Computed values

crystal  symmetry  method  distance to the next valence band of its spin [eV]
Cu2CrSiS4  I-42m  r²SCAN  0.01
MgMn(SeO<sub>4</sub>)<sub>2</sub>  I-4m2  r2SCAN+U  0.13